- InAlP$_2$ (Pmm2, orthorhombic): DFT-r2SCAN lowest optical-branch frequency at the BZ center (negative for an imaginary mode) 56.41 cm⁻¹, directionally averaged linear coefficient of thermal expansion (CTE) at room temperature 3.431 ppm/K, Gruneisen gamma at room temperature 0.524, molar heat capacity at constant pressure and 300 K 86.40 J/(mol K), S at 298.15 K 106.64 J/(mol K)
- BaPd2Ag10 (Fmmm): DFT-r2SCAN ΔE$_{hull}$ 40 meV/atom, E$_{coh}$ 3.12 eV/atom, density of states at the Fermi energy 0.33 per eV per atom, bare electronic specific heat coefficient γ 10.1 mJ/(mol K²), crystal density 9.49 g/cm3
- Ba$_2$SiTe$_2$S$_2$ (P2$_1$/m, monoclinic): r2SCAN+rVV10 heat capacity at constant volume (50 K) 74.9 J/(mol K), heat capacity at constant volume (100 K) 118.3 J/(mol K), heat capacity at constant volume (200 K) 149.8 J/(mol K), heat capacity at constant volume (298 K) 161.7 J/(mol K), heat capacity at constant volume (600 K) 170.8 J/(mol K), heat capacity at constant volume (1000 K) 172.9 J/(mol K)
- Sr$_6$Sc$_2$Al$_4$O$_{15}$ (C2, monoclinic): DFT-r2SCAN vibrational entropy at 50 K 40 J/(mol K), vibrational entropy at 100 K 151 J/(mol K), vibrational entropy at 200 K 381 J/(mol K), vibrational entropy at 298 K 570 J/(mol K), vibrational entropy at 600 K 972 J/(mol K), vibrational entropy at 1000 K 1299 J/(mol K)